First-principles data

[r2SCAN+rVV10] ThGaInBr6 (space group No. 163): 5s-projected electron count per In site in the occupied bands = 1.9, In 5s-band center vs. VBM (occupied states) = -2.44 eV, 5p-projected electron count per In site in the occupied bands = 0.8, 4s-projected electron count per Ga site in the occupied bands = 2.0, Ga 4s-band center vs. VBM (occupied states) = -3.08 eV, 4p-projected electron count per Ga site in the occupied bands = 0.9
[r²SCAN] Ir5RuLa8 (space group No. 82): 5d-projected electron count per La site in the occupied bands = 2.1, band center ε_5d − EF of occupied La states = -2.38 eV, 4f-projected electron count per La site in the occupied bands = 0.2, band center ε_4f − EF of occupied La states = -1.86 eV, 4d-projected electron count per Ru site in the occupied bands = 7.5, band center ε_4d − EF of occupied Ru states = -1.44 eV
[r²SCAN] Zn6Au5Ag (space group No. 71): 4d-projected electron count per Ag site in the occupied bands = 9.9, band center ε_4d − EF of occupied Ag states = -5.37 eV, 5d-projected electron count per Au site in the occupied bands = 9.8, band center ε_5d − EF of occupied Au states = -5.18 eV, 3d-projected electron count per Zn site in the occupied bands = 10, band center ε_3d − EF of occupied Zn states = -7.93 eV
[r²SCAN] Ir2Sr3O7 (space group No. 13): 5d-projected electron count per Ir site in the occupied bands = 6.7, Ir 5d-band center vs. VBM (occupied states) = -3.72 eV, 2p-projected electron count per O site in the occupied bands = 5.1, O 2p-band center vs. VBM (occupied states) = -4.09 eV
[r²SCAN] In2NiMg2 (space group No. 141): 3d-projected electron count per Ni site in the occupied bands = 9.1, band center ε_3d − EF of occupied Ni states = -1.66 eV, 5s-projected electron count per In site in the occupied bands = 1.5, band center ε_5s − EF of occupied In states = -5.58 eV, 5p-projected electron count per In site in the occupied bands = 2.7, band center ε_5p − EF of occupied In states = -2.79 eV
[r2SCAN+U] NiF3 (space group No. 5): 3d-projected electron count per Ni site in the occupied bands = 7.8, Ni 3d-band center vs. VBM (occupied states) = -3.59 eV, 2p-projected electron count per F site in the occupied bands = 5.6, F 2p-band center vs. VBM (occupied states) = -2.71 eV
[r²SCAN] Bi3TeO9B (space group No. 173): 6s-projected electron count per Bi site in the occupied bands = 1.8, Bi 6s-band center vs. VBM (occupied states) = -7.97 eV, 6p-projected electron count per Bi site in the occupied bands = 1.3, Bi 6p-band center vs. VBM (occupied states) = -3.79 eV, 2p-projected electron count per B site in the occupied bands = 1.0, B 2p-band center vs. VBM (occupied states) = -4.73 eV
[r²SCAN] GaP2O6F (space group C2/c): 2p-projected electron count per O site in the occupied bands = 5.0, O 2p-band center vs. VBM (occupied states) = -3.03 eV, 2p-projected electron count per F site in the occupied bands = 5.6, F 2p-band center vs. VBM (occupied states) = -1.15 eV
[r²SCAN] GaIn2Sr5 (space group No. 55): 4p-projected electron count per Ga site in the occupied bands = 3.1, band center ε_4p − EF of occupied Ga states = -1.06 eV
[r²SCAN] CuPdHf6 (space group No. 139): 5d-projected electron count per Hf site in the occupied bands = 3.1, band center ε_5d − EF of occupied Hf states = -1.66 eV, 4d-projected electron count per Pd site in the occupied bands = 9.2, band center ε_4d − EF of occupied Pd states = -3.90 eV, 3d-projected electron count per Cu site in the occupied bands = 9.7, band center ε_3d − EF of occupied Cu states = -3.36 eV
[r²SCAN] Rh7Dy4Ge6 (space group No. 229): 4p-projected electron count per Ge site in the occupied bands = 2.8, band center ε_4p − EF of occupied Ge states = -3.24 eV
[r²SCAN] ReBaO4F (space group No. 12): 5p-projected electron count per Ba site in the occupied bands = 5.9, Ba 5p-band center vs. VBM (occupied states) = -9.27 eV, 5d-projected electron count per Re site in the occupied bands = 3.8, Re 5d-band center vs. VBM (occupied states) = -3.97 eV, 2p-projected electron count per O site in the occupied bands = 4.8, O 2p-band center vs. VBM (occupied states) = -1.78 eV
[r²SCAN] Dy4Si2O7S3 (space group I41/amd): 5d-projected electron count per Dy site in the occupied bands = 1.4, Dy 5d-band center vs. VBM (occupied states) = -4.02 eV, 3p-projected electron count per Si site in the occupied bands = 0.9, Si 3p-band center vs. VBM (occupied states) = -6.36 eV, 2p-projected electron count per O site in the occupied bands = 5.0, O 2p-band center vs. VBM (occupied states) = -4.73 eV
[r²SCAN] Ga2InPt3 (space group No. 11): 5d-projected electron count per Pt site in the occupied bands = 9.0, band center ε_5d − EF of occupied Pt states = -3.58 eV, 5s-projected electron count per In site in the occupied bands = 1.1, band center ε_5s − EF of occupied In states = -5.87 eV, 5p-projected electron count per In site in the occupied bands = 1.9, band center ε_5p − EF of occupied In states = -3.93 eV
[r²SCAN] NdMg2Ni9 (space group R-3m): 5d-projected electron count per Nd site in the occupied bands = 2.7, band center ε_5d − EF of occupied Nd states = -2.95 eV, 3d-projected electron count per Ni site in the occupied bands = 8.9, band center ε_3d − EF of occupied Ni states = -1.91 eV
[r²SCAN] BaCu2As2O8 (space group No. 14): 5p-projected electron count per Ba site in the occupied bands = 5.9, Ba 5p-band center vs. VBM (occupied states) = -11.05 eV, 3d-projected electron count per Cu site in the occupied bands = 9.2, Cu 3d-band center vs. VBM (occupied states) = -1.81 eV, 4s-projected electron count per As site in the occupied bands = 0.5, As 4s-band center vs. VBM (occupied states) = -9.14 eV
[r²SCAN] CuLuSi (space group No. 194): 3p-projected electron count per Si site in the occupied bands = 3.4, band center ε_3p − EF of occupied Si states = -2.97 eV
[r2SCAN+rVV10] Rb6O5AsCl (space group No. 216): 4p-projected electron count per Rb site in the occupied bands = 6.0, Rb 4p-band center vs. VBM (occupied states) = -10.78 eV, 4s-projected electron count per As site in the occupied bands = 0.5, As 4s-band center vs. VBM (occupied states) = -8.50 eV, 4p-projected electron count per As site in the occupied bands = 1.2, As 4p-band center vs. VBM (occupied states) = -5.09 eV
[r2SCAN+rVV10] K2Pd3PtSe6 (space group R-3m): 3p-projected electron count per K site in the occupied bands = 6.0, K 3p-band center vs. VBM (occupied states) = -13.75 eV, 4d-projected electron count per Pd site in the occupied bands = 9.0, Pd 4d-band center vs. VBM (occupied states) = -2.30 eV, 5d-projected electron count per Pt site in the occupied bands = 8.4, Pt 5d-band center vs. VBM (occupied states) = -3.31 eV
[r²SCAN] Ta6CN (space group P-31c): 5d-projected electron count per Ta site in the occupied bands = 3.8, band center ε_5d − EF of occupied Ta states = -2.53 eV, 2p-projected electron count per C site in the occupied bands = 3.3, band center ε_2p − EF of occupied C states = -4.77 eV, 2p-projected electron count per N site in the occupied bands = 4.0, band center ε_2p − EF of occupied N states = -6.54 eV
[r²SCAN] GaBe2NaF8 (space group No. 12): 4s-projected electron count per Ga site in the occupied bands = 0.4, Ga 4s-band center vs. VBM (occupied states) = -6.66 eV, 4p-projected electron count per Ga site in the occupied bands = 0.6, Ga 4p-band center vs. VBM (occupied states) = -4.63 eV, 2p-projected electron count per F site in the occupied bands = 5.6, F 2p-band center vs. VBM (occupied states) = -2.49 eV
[r²SCAN] Mn2VNb (space group No. 51): 4d-projected electron count per Nb site in the occupied bands = 4.4, band center ε_4d − EF of occupied Nb states = -2.48 eV, 3d-projected electron count per V site in the occupied bands = 3.9, band center ε_3d − EF of occupied V states = -1.87 eV, 3d-projected electron count per Mn site in the occupied bands = 5.8, band center ε_3d − EF of occupied Mn states = -2.31 eV
[r²SCAN] GaCu11La (space group No. 12): 4s-projected electron count per Ga site in the occupied bands = 1.3, band center ε_4s − EF of occupied Ga states = -7.35 eV, 4p-projected electron count per Ga site in the occupied bands = 2.9, band center ε_4p − EF of occupied Ga states = -3.59 eV
[r²SCAN] Fe3MnW2 (space group No. 194): 5d-projected electron count per W site in the occupied bands = 5.1, band center ε_5d − EF of occupied W states = -2.68 eV, 3d-projected electron count per Mn site in the occupied bands = 5.7, band center ε_3d − EF of occupied Mn states = -3.04 eV, 3d-projected electron count per Fe site in the occupied bands = 6.8, band center ε_3d − EF of occupied Fe states = -2.60 eV
[r²SCAN] ZrCu2SeS2 (space group No. 12): 3d-projected electron count per Cu site in the occupied bands = 9.7, Cu 3d-band center vs. VBM (occupied states) = -2.54 eV, 4d-projected electron count per Zr site in the occupied bands = 2.8, 4p-projected electron count per Se site in the occupied bands = 4.7, Se 4p-band center vs. VBM (occupied states) = -3.07 eV, 3p-projected electron count per S site in the occupied bands = 4.8
[r2SCAN+rVV10] GdLiFr2I6 (space group No. 225): 5d-projected electron count per Gd site in the occupied bands = 1.9, 4f-projected electron count per Gd site in the occupied bands = 7.1, Gd 4f-band center vs. VBM (occupied states) = -4.54 eV, 5p-projected electron count per I site in the occupied bands = 5.5, I 5p-band center vs. VBM (occupied states) = -1.28 eV
[r²SCAN] RuMgYb2O6 (space group No. 148): 5d-projected electron count per Yb site in the occupied bands = 1.1, Yb 5d-band center vs. VBM (occupied states) = -4.49 eV, 4f-projected electron count per Yb site in the occupied bands = 13.3, Yb 4f-band center vs. VBM (occupied states) = -1.32 eV, 4d-projected electron count per Ru site in the occupied bands = 5.7, Ru 4d-band center vs. VBM (occupied states) = -4.70 eV
[r2SCAN+U] Fe2VO7P (space group No. 8): 2p-projected electron count per O site in the occupied bands = 5.0, O 2p-band center vs. VBM (occupied states) = -4.72 eV
[r²SCAN] BiSrO3 (space group No. 15): 6s-projected electron count per Bi site in the occupied bands = 1.4, Bi 6s-band center vs. VBM (occupied states) = -8.87 eV, 6p-projected electron count per Bi site in the occupied bands = 1.2, Bi 6p-band center vs. VBM (occupied states) = -4.45 eV, 2p-projected electron count per O site in the occupied bands = 5.1, O 2p-band center vs. VBM (occupied states) = -2.64 eV
[r²SCAN] Y2NiSi3 (space group Fmmm): 4d-projected electron count per Y site in the occupied bands = 2.2, band center ε_4d − EF of occupied Y states = -2.58 eV, 3d-projected electron count per Ni site in the occupied bands = 8.9, band center ε_3d − EF of occupied Ni states = -2.17 eV, 3p-projected electron count per Si site in the occupied bands = 3.0, band center ε_3p − EF of occupied Si states = -3.48 eV
[r2SCAN+rVV10] Bi2ZnRb4 (space group No. 166): 6p-projected electron count per Bi site in the occupied bands = 4.6, Bi 6p-band center vs. VBM (occupied states) = -0.70 eV
[r²SCAN] Bi3Ga3Y10 (space group No. 189): 6s-projected electron count per Bi site in the occupied bands = 1.6, band center ε_6s − EF of occupied Bi states = -11.57 eV, 6p-projected electron count per Bi site in the occupied bands = 3.7, band center ε_6p − EF of occupied Bi states = -3.14 eV